Calculated properties

AgV2O6 [P-1]
functional: r²SCAN+U+rVV10
density: 3.85 g/cm³
energy above competing phases: 70 meV/atom

Al4 S3 Se2 Te1 [Cm]
functional: rev-vdW-DF2
density: 3.819 g/cm³
mean distance to the nearest neighbour: 2.416 Å
lattice constant a: 6.412 Å
lattice constant b: 3.600 Å
lattice constant c: 18.45 Å
β of the conventional cell: 90.44 °

Al1 Lu1 O3 [P6_3cm]
functional: r²SCAN
density: 7.43 g/cm³
energy above competing phases: 62 meV/atom
cohesive energy: 6.84 eV/atom
experiment: Al1 Lu1 O3 (perovskite, Pnma): density 8.34 g/cm³ (single crystal)

In1 Zr1 [P4/mmm]
functional: r²SCAN
density: 7.80 g/cm³
energy above competing phases: -34 meV/atom
cohesive energy: 4.48 eV/atom
states at Fermi level: 0.58 per eV per atom

P1 Sc2 [Pnma]
functional: r²SCAN
density: 3.59 g/cm³

Ge1 Hf1 Se3 [Pnma]
functional: r²SCAN+rVV10
density: 6.24 g/cm³
energy above competing phases: 14 meV/atom
cohesive energy: 4.78 eV/atom

a-Te-Ge-S-Se (28 at.% Ge, 17 at.% S and 10 at.% Se, balance Te)
functional: r²SCAN+rVV10
remark: a learned potential made the glass
density: 4.69 g/cm³

C2 Cu1 N3 [Cmcm]
functional: r²SCAN+rVV10
density: 2.83 g/cm³

a-(Sn0.8Si0.2)O2
functional: r²SCAN+rVV10
remark: a learned potential made the glass
density: 5.682 g/cm³
Young's modulus: 107.110 GPa
mean coordination of the cations: 5.463
mean bond length: 2.001 Å
formation energy: -1.945 eV/atom

Al8 P1 Sb7 [F-43m]
functional: HSE
density: 4.06 g/cm³
energy above competing phases: 35 meV/atom

3R-TaSe2
functional: r²SCAN+rVV10
density: 8.38 g/cm³
energy above competing phases: -74 meV/atom
cohesive energy: 5.48 eV/atom
experiment: density 8.6 g/cm³ (3R)

Au1 Co1 Fe2 [P4/nmm]
functional: r²SCAN
density: 11.57 g/cm³
energy above competing phases: 72 meV/atom
cohesive energy: 4.42 eV/atom
states at Fermi level: 0.66 per eV per atom

W5Ir4Ta amorphous alloy
functional: r²SCAN
remark: a learned potential made the glass
density: 19.5 g/cm³

a-Sn-Ge-Ga-O (cation ratio Sn:Ge:Ga = 79:16:5)
functional: r²SCAN+rVV10
remark: a learned potential made the glass
density: 6.18 g/cm³

LiGaSe2 [P3m1]
functional: r²SCAN+rVV10
density: 4.30 g/cm³
energy above competing phases: 143 meV/atom
cohesive energy: 3.41 eV/atom
experiment: LiGaSe2 (Pna21): density 4.24 g/cm³ (single crystal, calculated from X-ray cell)

Mg4 Ru4 Y5 [I4/m]
functional: r²SCAN
density: 5.67 g/cm³
energy above competing phases: 45 meV/atom
cohesive energy: 4.26 eV/atom
states at Fermi level: 0.40 per eV per atom